r2SCAN+rVV10 predicts that La4RuN (C2/m) has a μ_0M_s of 0.058 T and a spin polarization ratio at the Fermi level of -6 %. r2SCAN+U predicts that Tl5Np2Cl12 (P1) has a μ_0M_s of 0.12 T. r²SCAN predicts that Co3Sn2Se2 (R-3m) has a μ_0M_s of 0.10 T and a spin polarization ratio at the Fermi level of 99 %. r2SCAN+rVV10 gives C28H22CuF12N8OP2 (C2) a μ_0M_s of 0.016 T. r²SCAN predicts that CrFe2Ni (I4/mmm) has a μ_0M_s of 0.63 T and a spin polarization ratio at the Fermi level of -39 %. r2SCAN+U gives NaTl2CrF6 (Fm-3m) a μ_0M_s of 0.23 T. r²SCAN predicts that BaNiNpS3 (Cmcm) has a μ_0M_s of 0.26 T. r²SCAN gives Co5AuS8 (F-43m) a μ_0M_s of 0.11 T and a spin polarization ratio at the Fermi level of 93 %. r2SCAN+U+rVV10 predicts that CuSO4·3H2O (Cc) has a μ_0M_s of 0.090 T. r2SCAN+U gives Ag5Cu3F12 (P-62m) a μ_0M_s of 0.18 T and a spin polarization ratio at the Fermi level of -91 %. r²SCAN gives Y6FeAs2 (Pmc21) a μ_0M_s of 0.12 T and a spin polarization ratio at the Fermi level of 31 %. r²SCAN predicts that Li2U2ZrS6 (C2/m) has a μ_0M_s of 0.28 T and a spin polarization ratio at the Fermi level of 100 %.